PET-MAD-S 1.6 (machine-learned potential) predicts that tellurium (Te) [Pm-3m] has a unit cell volume (1 atom) of 32.44 Å³.
SevenNet-l3i5 (machine-learned potential) gives Lu3In2As5 [C2/m] a unit cell volume (Z = 2) of 471.3 Å³.
r2SCAN gives Ti4Al2Bi [P4/nmm] a unit cell volume (Z = 2) of 250.6 Å³.
rev-vdW-DF2 gives HfZr2S2Te4 [Cm] a unit cell volume of 500.8 Å³ and a number of formula units Z of 2.
r2SCAN predicts that ScTe [P63/mmc] has a unit cell volume (8 atoms) of 203.1 Å³.
PET-OMAD-S (machine-learned potential) gives HfZrSi2 [Amm2] a unit cell volume of 135.9 Å³ and a number of atoms in the cell of 8.
MACE-MPA-0 (machine-learned potential) gives Cs3NbO8 [I-42m] a unit cell volume of 480.0 Å³ and a number of atoms in the cell of 24.
PBEsol gives Cu2GaAl2 [P3m1] a unit cell volume of 73.39 Å³ and a number of atoms in the cell of 5.
HSE06 predicts that Ba2Ca2PBiS [I4mm] has a unit cell volume (14 atoms) of 472.0 Å³.
PET-OMAD-S (machine-learned potential) gives germylsodium (NaGeH3) [R3m] a unit cell volume (hexagonal axes, Z = 3) of 235.7 Å³ and a volume per atom of 15.72 Å³.
PET-MAD-S 1.6 (machine-learned potential) predicts that Ti2GaAl3 [R-3m] has a unit cell volume (hexagonal axes) of 279.6 Å³ and a number of formula units Z of 3.
r2SCAN gives PaIr2P2 [P-3m1] a unit cell volume of 86.40 Å³, a number of formula units Z of 1 and a volume per atom of 17.28 Å³.
r2SCAN predicts that Rb2GeCl2F4 [I4/mmm] has a unit cell volume of 367.4 Å³ and a number of formula units Z of 2.
rVV10 gives BiInSe3 [R3m] a unit cell volume (hexagonal axes) of 423.0 Å³ and a number of formula units Z of 3.
PBE predicts that Ca2YbGa2H2 [I4/mmm] has a unit cell volume of 274.1 Å³, a number of atoms in the cell of 14 and a volume per atom of 19.58 Å³.
r2SCAN gives cubic barium fluoride a unit cell volume (12 atoms) of 237.7 Å³.
r2SCAN predicts that ScInO3 [R32] has a unit cell volume (hexagonal axes, Z = 6) of 370.1 Å³.
Stillinger-Weber (force field) gives CdHgSTe [P3m1] a unit cell volume of 116.0 Å³ and a number of formula units Z of 1.
PBEsol predicts that YAl2N3 [Cmc2_1] has a unit cell volume of 297.1 Å³ and a number of atoms in the cell of 24.
r2SCAN gives SrZr4(AsO4)6 [R-3] a unit cell volume (hexagonal axes, Z = 3) of 1684 Å³.
r2SCAN+rVV10 gives Cs2Cu2SnTe4 [Ibam] a unit cell volume of 1225 Å³, a number of formula units Z of 4 and a volume per atom of 34.02 Å³.
vdW-DF2 predicts that CoCu2In3 [C2/m] has a unit cell volume of 224.1 Å³, a number of atoms in the cell of 12 and a volume per atom of 18.68 Å³.
r2SCAN predicts that Cs2CaV4O12 [P4/mmm] has a unit cell volume (Z = 1) of 336.5 Å³.
r2SCAN+rVV10 predicts that La2Pd2S5 [P4_2/m] has a unit cell volume (Z = 2) of 396.4 Å³.